First-principles data

Mo2MgLa4O12 in P-1, no. 2 by r²SCAN+U → magnetic moment per formula unit 0.00 μB
BaSiOS2 in I-42m, no. 121 by DFT-PBE → magnetic moment per formula unit 0.00 μB
rutile vanadium dioxide in P42/mnm, no. 136 by DFT (r2SCAN) → magnetic moment per formula unit 1.00 μB
Al2GaMn in I4/mmm, no. 139 by DFT (r2SCAN) → magnetic moment per formula unit 0.00 μB